Computed values

Crystal; Space group; Case; Theory; Result
Eu2Os3B5; C2; -; DFT-r2SCAN; K_0 164 GPa
Mn1 Zn1 Zr2; P4/mmm, #123; -; DFT-r2SCAN; "width of the hyperbolic frequency range 0.00 eV; mean imaginary part of the interband dielectric function from 800 to 2500 nm 38"
Hg5 Mg2 S7; R3m, #160; +1.5% shear strain between [0001] and [1-100]; DFT-HSE06; calculated energy band gap 1.0 eV
F1 O1 Sc1; Pbca, #61; -; r²SCAN shifted to the HSE06 gap; "absorption threshold for vertical transitions at α = 1 μm⁻¹ 6.68 eV; calculated offset of the absorption onset above the band gap 0.15 eV; absorption threshold for vertical transitions at α = 10 μm⁻¹ 6.95 eV; coefficient of direct absorption for 589 nm light 0.00 per μm; theoretical maximum power conversion efficiency of a 0.5 μm thick solar cell from direct absorption 0.0 %"